Formula & Space group & Method & Result \\
\hline
stannite SnHgCu$_2$Se$_4$ & I$\bar{4}$2m & MACE-MPA-0 (machine-learned potential) & volume of the conventional unit cell (16 atoms) 408.7 Å³ \\
RhBiSr$_2$O$_5$ & Pnma & r²SCAN+rVV10 & unit cell volume 537.8 Å³; number of formula units Z 4 \\
EuCa & P$\bar{6}$m2 & r2SCAN & unit cell volume (Z = 1) 87.76 Å³ \\
AlMn$_3$C & Pm$\bar{3}$m & r2SCAN & volume of the unit cell 62.11 Å³; number of formula units Z 1 \\
GaScCaSrO$_5$ & Cm & HSEsol & cell volume V 476.3 Å³; number of atoms in the cell 36; volume per atom 13.23 Å³ \\
NpAc$_2$CaO$_6$ & P2$_1$/c & r²SCAN+U & cell volume (20 atoms) 328.6 Å³ \\
Ga$_2$In$_2$TeS$_5$ & Cm & r²SCAN+D3(BJ) & volume of the unit cell 481.2 Å³; number of formula units Z 2 \\
NbTiC$_2$ & P4/mmm & r²SCAN+rVV10 & unit cell volume 43.23 Å³; number of atoms in the cell 4 \\
LaLuNi2Sn & Cmmm & PET-OMat-S (machine-learned potential) & unit cell volume (20 atoms) 411.7 Å³ \\
D022 titanium trialuminide & - & PET-MAD-S 1.6 (machine-learned potential) & unit cell volume (8 atoms) 125.2 Å³ \\
HfZrAlN3 & C2 & SevenNet-0 (machine-learned potential) & cell volume V (12 atoms) 134.1 Å³ \\
RuNi & R$\bar{3}$m & r2SCAN & unit cell volume (hexagonal axes, 6 atoms) 73.02 Å³ \\
VTi$_2$CN$_2$ & P$\bar{3}$m1 & PET-OMAD-S (machine-learned potential) & unit cell volume (Z = 1) 55.07 Å³ \\
Li2CuBiS4 & Pc & PBEsol & conventional cell volume (Z = 2) 345.4 Å³ \\
ZrBi & Cmcm & r2SCAN & unit-cell volume (24 atoms) 608.9 Å³; volume per atom 25.37 Å³ \\
BiLu$_2$O$_2$ & I4/mmm & r2SCAN & cell volume V (Z = 2) 190.0 Å³; volume per atom 19.00 Å³ \\